{"formula": "Si: silicon with 1 N and 2 Si added, structure fbabe3", "xc": "PBEsol", "energy from the start [eV]": -0.50}
{"formula": "Rh2GeBi", "sg": "P21/c", "xc": "DFT-r2SCAN", "density [g/cm³]": 11.32, "energy above competing phases [meV/atom]": 7, "cohesive energy [eV/atom]": 4.66, "states at Fermi level [per eV per atom]": 0.39}
{"formula": "BaCd₂Sb₂", "sg": "P3̄m1", "xc": "AM05", "volume [Å³/atom]": 31.9}
{"formula": "WMn₂B₂", "sg": "Amm2", "xc": "DFT-r2SCAN", "largest atomic moment [μB]": 2.61, "magnetisation [T]": 0.00, "size of the spin polarisation at Fermi level [%]": 0.0, "lead of parallel spins over the best other order [meV per magnetic atom]": -30}